Simulation summary

compound	space group	functional	result
Ba5Bi3F	#62	r2SCAN+rVV10	volume of the conventional unit cell 1436 Å³; number of formula units Z 4
GaAsO3	R-3	r2SCAN+rVV10	unit cell volume (hexagonal axes) 391.8 Å³; number of atoms in the cell 30; volume per atom 13.06 Å³
Cu4O5	#12	r2SCAN	unit cell volume 369.7 Å³; number of atoms in the cell 36
TlGeN2	P63/mmc	PBEsol	unit cell volume 130.6 Å³; number of atoms in the cell 8; volume per atom 16.32 Å³
Sc2SiGeSe6	R3	rVV10	unit cell volume (hexagonal axes) 756.0 Å³; number of atoms in the cell 30; volume per atom 25.20 Å³
KLiFeCl5	#15	r2SCAN+U+rVV10	unit cell volume 823.4 Å³; number of atoms in the cell 32; volume per atom 25.73 Å³
SrAl2P2	#194	MACE-MPA-0 (machine-learned potential)	unit cell volume (Z = 2) 228.2 Å³
MgNi6Ga	#123	MACE-MPA-0 (machine-learned potential)	unit cell volume 94.81 Å³; number of atoms in the cell 8
AgAuSe3	#11	r2SCAN+rVV10	cell volume 246.4 Å³; number of atoms in the cell 10
EuB2O3F2	#185	r2SCAN	cell volume 158.1 Å³; number of atoms in the cell 16
WNbCSi	#156	WC	cell volume (Z = 1) 52.42 Å³; volume per atom 13.10 Å³
Ga6N2P3As	#156	LDA	conventional cell volume 205.8 Å³; number of formula units Z 1